Formula	Space group	Method	Remark	Result
Ba2LaTaSe6	#148	PBEsol	-	unit cell volume (hexagonal axes) 892.5 Å³; number of atoms in the cell 30
FeTeO4	#65	PBEsol	not the ground state	unit-cell volume 137.4 Å³; number of atoms in the cell 12
TaNb3Pt	#65	r²SCAN	-	unit cell volume (20 atoms) 348.0 Å³
V9Re4	#166	PET-OMat-S (machine-learned potential)	-	cell volume (hexagonal axes, Z = 3) 538.7 Å³
SiC	#115	PET-OMat-S (machine-learned potential)	-	cell volume (8 atoms) 86.24 Å³
Cs4CuCl5	#115	r2SCAN+rVV10	-	unit-cell volume 615.4 Å³; number of atoms in the cell 20
antifluorite Ca2Si	-	MACE-MPA-0+D3(BJ) (machine-learned potential)	-	conventional cell volume 346.0 Å³; number of atoms in the cell 12; volume per atom 28.83 Å³
ordered GaP0.5Sb0.5	#122	LDA	-	cell volume V (16 atoms) 373.0 Å³
Sc5SbTe4	#166	r2SCAN+rVV10	-	cell volume V (hexagonal axes, Z = 3) 759.6 Å³; volume per atom 25.32 Å³
InGaSb2	#129	PET-OMAD-S (machine-learned potential)	-	unit cell volume 201.1 Å³; number of formula units Z 2
Nb2O5	I4/mmm	MACE-MPA-0 (machine-learned potential)	-	volume of the unit cell 272.3 Å³; number of atoms in the cell 14
stannite-type Cu2CdSnSe4	-	r2SCAN+rVV10	-	unit-cell volume (16 atoms) 386.9 Å³
Ca2V2O7	#12	r²SCAN	-	unit cell volume 326.0 Å³; number of atoms in the cell 22; volume per atom 14.82 Å³
ScTaCrB6	#51	PBE	-	unit cell volume (Z = 2) 163.6 Å³
FePO4-II	-	r2SCAN+U	-	volume of the conventional unit cell 259.9 Å³; number of formula units Z 4
Rh3ReAs4	Pm	PBEsol	-	unit-cell volume (8 atoms) 123.0 Å³
Rb2HgGeSe4	#82	PBEsol	-	volume of the conventional unit cell 505.9 Å³; number of formula units Z 2; volume per atom 31.62 Å³
LuZn	#221	LDA	-	unit cell volume (2 atoms) 38.60 Å³
NbMnIrAl	#216	r²SCAN	-	volume of the unit cell (Z = 4) 225.6 Å³
TiRh5	Cmmm	PBEsol	-	cell volume 164.0 Å³; number of atoms in the cell 12
Ca2ScWS3O3	P1	PET-OMAD-S (machine-learned potential)	-	unit-cell volume (Z = 1) 167.4 Å³; volume per atom 16.74 Å³
NaSbSe2	#12	optB88-vdW	-	volume of the conventional unit cell (Z = 2) 208.5 Å³; volume per atom 26.07 Å³
Pt5Ga	#10	r²SCAN	-	unit cell volume 90.41 Å³; number of formula units Z 1
Ra3ZrO5	#123	r²SCAN	-	volume of the conventional unit cell 173.5 Å³; number of formula units Z 1